Simulation summary

Compound; Space group; System; Method; Remark; Result
Ti2Pt2GaSb; I-42d, tetragonal; mobile holes (h⁺); r²SCAN + spin-orbit coupling; The undoped crystal's own electrons and holes change the coefficient by 10 μV/K or more up to 10¹⁸ per cm³ at 600 K and up to 10¹⁹ at 900 K, and the second set's often at heavier doping and lower temperature too. Those values hang on the gap, and on giving electrons and holes the same relaxation time. HSE06 gives these bands a gap of 1.34 eV; "Seebeck coefficient at 300 K (doping 1e+18 per cm³) 623 μV/K; Seebeck coefficient at 300 K (doping 1e+19 per cm³) 425 μV/K; Seebeck coefficient at 300 K (doping 1e+20 per cm³) 233 μV/K; Seebeck coefficient at 300 K (doping 1e+21 per cm³) 79 μV/K"
LaSnF7; P21/c, monoclinic; mobile holes (h⁺); HSE06 + spin-orbit coupling; The holes are so heavy that they may hop rather than move in bands, which the calculation assumes; "Seebeck coefficient at 300 K (doping 1e+18 per cm³) 750 μV/K; Seebeck coefficient at 300 K (doping 1e+19 per cm³) 551 μV/K; Seebeck coefficient at 300 K (doping 1e+20 per cm³) 352 μV/K; Seebeck coefficient at 300 K (doping 1e+21 per cm³) 142 μV/K"
SrAlSiN3; P21, monoclinic; mobile holes (h⁺); r²SCAN + spin-orbit coupling; -; "Seebeck coefficient at 300 K (doping 1e+18 per cm³) 526 μV/K; Seebeck coefficient at 300 K (doping 1e+19 per cm³) 330 μV/K; Seebeck coefficient at 300 K (doping 1e+20 per cm³) 147 μV/K; Seebeck coefficient at 300 K (doping 1e+21 per cm³) 47 μV/K"
Sc3IrO6; R-3, rhombohedral; free carriers (electrons); HSE06 + spin-orbit coupling; -; "Seebeck coefficient at 300 K (doping 1e+18 per cm³) -746 μV/K; Seebeck coefficient at 300 K (doping 1e+19 per cm³) -547 μV/K; Seebeck coefficient at 300 K (doping 1e+20 per cm³) -350 μV/K; Seebeck coefficient at 300 K (doping 1e+21 per cm³) -158 μV/K"
MgZnSe2; Pmn21, orthorhombic; free carriers (electrons); r²SCAN + spin-orbit coupling; -; "Seebeck coefficient at 300 K (doping 1e+18 per cm³) -275 μV/K; Seebeck coefficient at 300 K (doping 1e+19 per cm³) -108 μV/K; Seebeck coefficient at 300 K (doping 1e+20 per cm³) -28 μV/K"
tetragonal BaTiO3; P4mm, tetragonal; free carriers (electrons); r²SCAN + spin-orbit coupling; -; "Seebeck coefficient at 300 K (doping 1e+18 per cm³) -536 μV/K; Seebeck coefficient at 300 K (doping 1e+19 per cm³) -340 μV/K; Seebeck coefficient at 300 K (doping 1e+20 per cm³) -161 μV/K; Seebeck coefficient at 300 K (doping 1e+21 per cm³) -35 μV/K"
chalcopyrite AgGaSe2; I-42d, tetragonal; free carriers (electrons); HSE06 + spin-orbit coupling; -; "Seebeck coefficient at 300 K (doping 1e+18 per cm³) -228 μV/K; Seebeck coefficient at 300 K (doping 1e+19 per cm³) -78 μV/K; Seebeck coefficient at 300 K (doping 1e+20 per cm³) -22 μV/K"
MgCdSn2P4; I-4, tetragonal; free carriers (electrons); r²SCAN + spin-orbit coupling; -; "Seebeck coefficient at 300 K (doping 1e+18 per cm³) -236 μV/K; Seebeck coefficient at 300 K (doping 1e+19 per cm³) -85 μV/K; Seebeck coefficient at 300 K (doping 1e+20 per cm³) -50 μV/K"
ScSbSe3; P21/m, monoclinic; free carriers (electrons); r²SCAN + spin-orbit coupling; The undoped crystal's own electrons and holes change the coefficient by 10 μV/K or more up to 10¹⁹ per cm³ at 900 K, and the second set's often at heavier doping and lower temperature too. Those values hang on the gap, and on giving electrons and holes the same relaxation time. r2SCAN usually makes a gap too narrow. HSE06 gives these bands a gap of 1.08 eV; "Seebeck coefficient at 300 K (doping 1e+18 per cm³) -525 μV/K; Seebeck coefficient at 300 K (doping 1e+19 per cm³) -327 μV/K; Seebeck coefficient at 300 K (doping 1e+20 per cm³) -136 μV/K; Seebeck coefficient at 300 K (doping 1e+21 per cm³) -28 μV/K"
TiS; P-6m2; electrons; HSE06 + spin-orbit coupling; -; "Seebeck coefficient at 300 K (doping 1e+18 per cm³) 6 μV/K; Seebeck coefficient at 300 K (doping 1e+19 per cm³) 6 μV/K; Seebeck coefficient at 300 K (doping 1e+20 per cm³) 3 μV/K; Seebeck coefficient at 300 K (doping 1e+21 per cm³) -7 μV/K"
RuMo2Se4; P-1; holes; HSE06 + spin-orbit coupling; -; "Seebeck coefficient at 300 K (doping 1e+18 per cm³) 425 μV/K; Seebeck coefficient at 300 K (doping 1e+19 per cm³) 236 μV/K; Seebeck coefficient at 300 K (doping 1e+20 per cm³) 91 μV/K; Seebeck coefficient at 300 K (doping 1e+21 per cm³) 39 μV/K"
half-Heusler HfPdSn; -; mobile holes (h⁺); r²SCAN + spin-orbit coupling; The undoped crystal's own electrons and holes change the coefficient by 10 μV/K or more up to 10¹⁹ per cm³ at 600 K and up to 10²⁰ at 900 K, and the second set's often at heavier doping and lower temperature too. Those values, of which some even have their sign reversed, hang on the gap, and on giving electrons and holes the same relaxation time. HSE06 gives these bands a gap of 0.57 eV; "Seebeck coefficient at 300 K (doping 1e+18 per cm³) 581 μV/K; Seebeck coefficient at 300 K (doping 1e+19 per cm³) 384 μV/K; Seebeck coefficient at 300 K (doping 1e+20 per cm³) 194 μV/K; Seebeck coefficient at 300 K (doping 1e+21 per cm³) 53 μV/K"
Ba2TiSe2S2; I4/mmm, tetragonal; mobile holes (h⁺); HSE06 + spin-orbit coupling; -; "Seebeck coefficient at 300 K (doping 1e+18 per cm³) 446 μV/K; Seebeck coefficient at 300 K (doping 1e+19 per cm³) 255 μV/K; Seebeck coefficient at 300 K (doping 1e+20 per cm³) 102 μV/K; Seebeck coefficient at 300 K (doping 1e+21 per cm³) 64 μV/K"
V2O5; P21/c, monoclinic; mobile holes (h⁺); r²SCAN + spin-orbit coupling; The holes are so heavy that they may hop rather than move in bands, which the calculation assumes; "Seebeck coefficient at 300 K (doping 1e+18 per cm³) 783 μV/K; Seebeck coefficient at 300 K (doping 1e+19 per cm³) 585 μV/K; Seebeck coefficient at 300 K (doping 1e+20 per cm³) 387 μV/K; Seebeck coefficient at 300 K (doping 1e+21 per cm³) 193 μV/K"
Na3B3O4(OH)4; Cc, monoclinic; free carriers (electrons); HSE06 + spin-orbit coupling; -; "Seebeck coefficient at 300 K (doping 1e+18 per cm³) -417 μV/K; Seebeck coefficient at 300 K (doping 1e+19 per cm³) -225 μV/K; Seebeck coefficient at 300 K (doping 1e+20 per cm³) -75 μV/K"
Ba2ZrTiS6; R-3m; holes; HSE06 + spin-orbit coupling; -; "Seebeck coefficient at 300 K (doping 1e+18 per cm³) 455 μV/K; Seebeck coefficient at 300 K (doping 1e+19 per cm³) 262 μV/K; Seebeck coefficient at 300 K (doping 1e+20 per cm³) 116 μV/K; Seebeck coefficient at 300 K (doping 1e+21 per cm³) 75 μV/K"
Sr5As4; Cmce, orthorhombic; free carriers (electrons); HSE06 + spin-orbit coupling; -; "Seebeck coefficient at 300 K (doping 1e+18 per cm³) -649 μV/K; Seebeck coefficient at 300 K (doping 1e+19 per cm³) -452 μV/K; Seebeck coefficient at 300 K (doping 1e+20 per cm³) -261 μV/K; Seebeck coefficient at 300 K (doping 1e+21 per cm³) -100 μV/K"
Li3Zn2Sn4; P63/mmc; electrons; HSE06 + spin-orbit coupling; -; Seebeck coefficient at 300 K (doping 1e+21 per cm³) 6 μV/K
CuMgInTe3; Cm, monoclinic; free carriers (electrons); r²SCAN + spin-orbit coupling; The undoped crystal's own electrons and holes change the coefficient by 10 μV/K or more up to 10¹⁸ per cm³ at 900 K, and the second set's often at heavier doping and lower temperature too. Those values hang on the gap, and on giving electrons and holes the same relaxation time. r2SCAN usually makes a gap too narrow. HSE06 gives these bands a gap of 1.24 eV; "Seebeck coefficient at 300 K (doping 1e+18 per cm³) -252 μV/K; Seebeck coefficient at 300 K (doping 1e+19 per cm³) -134 μV/K; Seebeck coefficient at 300 K (doping 1e+20 per cm³) -71 μV/K"
delafossite CuRhO2; R-3m, rhombohedral; mobile holes (h⁺); r²SCAN + spin-orbit coupling; The undoped crystal's own electrons and holes change the coefficient by 10 μV/K or more up to 10¹⁹ per cm³ at 900 K, and the second set's often at heavier doping and lower temperature too. Those values, of which some even have their sign reversed, hang on the gap, and on giving electrons and holes the same relaxation time. r2SCAN usually makes a gap too narrow. HSE06 gives these bands a gap of 2.26 eV; "Seebeck coefficient at 300 K (doping 1e+18 per cm³) 741 μV/K; Seebeck coefficient at 300 K (doping 1e+19 per cm³) 543 μV/K; Seebeck coefficient at 300 K (doping 1e+20 per cm³) 344 μV/K; Seebeck coefficient at 300 K (doping 1e+21 per cm³) 150 μV/K"
Zr2Pd2InSb; I-42d, tetragonal; free carriers (electrons); HSE06 + spin-orbit coupling; -; "Seebeck coefficient at 300 K (doping 1e+18 per cm³) -539 μV/K; Seebeck coefficient at 300 K (doping 1e+19 per cm³) -343 μV/K; Seebeck coefficient at 300 K (doping 1e+20 per cm³) -160 μV/K; Seebeck coefficient at 300 K (doping 1e+21 per cm³) -37 μV/K"
Ca2Bi2Se5; P-3m1, trigonal; free carriers (electrons); r²SCAN + spin-orbit coupling; The undoped crystal's own electrons and holes change the coefficient by 10 μV/K or more up to 10¹⁸ per cm³ at 600 K and up to 10¹⁹ at 900 K, and the second set's often at heavier doping and lower temperature too. Those values hang on the gap, and on giving electrons and holes the same relaxation time. r2SCAN usually makes a gap too narrow. HSE06 gives these bands a gap of 0.72 eV; "Seebeck coefficient at 300 K (doping 1e+18 per cm³) -338 μV/K; Seebeck coefficient at 300 K (doping 1e+19 per cm³) -160 μV/K; Seebeck coefficient at 300 K (doping 1e+20 per cm³) -60 μV/K"
TiTa(PO4)3; R3c, rhombohedral; free carriers (electrons); HSE06 + spin-orbit coupling; The electrons are so heavy that they may hop rather than move in bands, which the calculation assumes; "Seebeck coefficient at 300 K (doping 1e+18 per cm³) -761 μV/K; Seebeck coefficient at 300 K (doping 1e+19 per cm³) -562 μV/K; Seebeck coefficient at 300 K (doping 1e+20 per cm³) -364 μV/K; Seebeck coefficient at 300 K (doping 1e+21 per cm³) -161 μV/K"
Na(C2H5O2N)(NO3); Cc, monoclinic; mobile holes (h⁺); HSE06 + spin-orbit coupling; -; "Seebeck coefficient at 300 K (doping 1e+18 per cm³) 683 μV/K; Seebeck coefficient at 300 K (doping 1e+19 per cm³) 485 μV/K; Seebeck coefficient at 300 K (doping 1e+20 per cm³) 287 μV/K; Seebeck coefficient at 300 K (doping 1e+21 per cm³) 92 μV/K"
pre-perovskite PbTiO3; -; mobile holes (h⁺); HSE06 + spin-orbit coupling; -; "Seebeck coefficient at 300 K (doping 1e+18 per cm³) 512 μV/K; Seebeck coefficient at 300 K (doping 1e+19 per cm³) 316 μV/K; Seebeck coefficient at 300 K (doping 1e+20 per cm³) 143 μV/K; Seebeck coefficient at 300 K (doping 1e+21 per cm³) 84 μV/K"
BaGaSnH; P3m1; electrons; HSE06 + spin-orbit coupling; -; "Seebeck coefficient at 300 K (doping 1e+18 per cm³) -358 μV/K; Seebeck coefficient at 300 K (doping 1e+19 per cm³) -231 μV/K; Seebeck coefficient at 300 K (doping 1e+20 per cm³) -118 μV/K; Seebeck coefficient at 300 K (doping 1e+21 per cm³) -33 μV/K"
Cu3PO4; P-43m, cubic; mobile holes (h⁺); r²SCAN + spin-orbit coupling; The undoped crystal's own electrons and holes change the coefficient by 10 μV/K or more up to 10²¹ per cm³ at 300 K, up to 10²¹ at 600 K and up to 10²¹ at 900 K, and the second set's often at heavier doping and lower temperature too. Those values, of which some even have their sign reversed, hang on the overlap, and on giving electrons and holes the same relaxation time. r2SCAN can close a real gap. HSE06 gives these bands a gap of 1.15 eV; "Seebeck coefficient at 300 K (doping 1e+18 per cm³) 11 μV/K; Seebeck coefficient at 300 K (doping 1e+19 per cm³) 11 μV/K; Seebeck coefficient at 300 K (doping 1e+20 per cm³) 15 μV/K; Seebeck coefficient at 300 K (doping 1e+21 per cm³) 35 μV/K"
NaBaSbS3; P21/c, monoclinic; mobile holes (h⁺); HSE06 + spin-orbit coupling; -; "Seebeck coefficient at 300 K (doping 1e+18 per cm³) 515 μV/K; Seebeck coefficient at 300 K (doping 1e+19 per cm³) 319 μV/K; Seebeck coefficient at 300 K (doping 1e+20 per cm³) 146 μV/K; Seebeck coefficient at 300 K (doping 1e+21 per cm³) 45 μV/K"
SrPtGeO5; C2/c, monoclinic; mobile holes (h⁺); HSE06 + spin-orbit coupling; -; "Seebeck coefficient at 300 K (doping 1e+18 per cm³) 733 μV/K; Seebeck coefficient at 300 K (doping 1e+19 per cm³) 535 μV/K; Seebeck coefficient at 300 K (doping 1e+20 per cm³) 337 μV/K; Seebeck coefficient at 300 K (doping 1e+21 per cm³) 138 μV/K"
Sr2(CN2)Cl2; C2/m, monoclinic; free carriers (electrons); r²SCAN + spin-orbit coupling; -; "Seebeck coefficient at 300 K (doping 1e+18 per cm³) -404 μV/K; Seebeck coefficient at 300 K (doping 1e+19 per cm³) -214 μV/K; Seebeck coefficient at 300 K (doping 1e+20 per cm³) -69 μV/K; Seebeck coefficient at 300 K (doping 1e+21 per cm³) -63 μV/K"
Sr(HSeO3)2; P-1; electrons; r²SCAN + spin-orbit coupling; The electrons are so heavy that they may hop rather than move in bands, which the calculation assumes; "Seebeck coefficient at 300 K (doping 1e+18 per cm³) -738 μV/K; Seebeck coefficient at 300 K (doping 1e+19 per cm³) -540 μV/K; Seebeck coefficient at 300 K (doping 1e+20 per cm³) -342 μV/K; Seebeck coefficient at 300 K (doping 1e+21 per cm³) -150 μV/K"
BaCl2·2H2O; P21/c, monoclinic; free carriers (electrons); HSE06 + spin-orbit coupling; -; "Seebeck coefficient at 300 K (doping 1e+18 per cm³) -378 μV/K; Seebeck coefficient at 300 K (doping 1e+19 per cm³) -190 μV/K; Seebeck coefficient at 300 K (doping 1e+20 per cm³) -55 μV/K"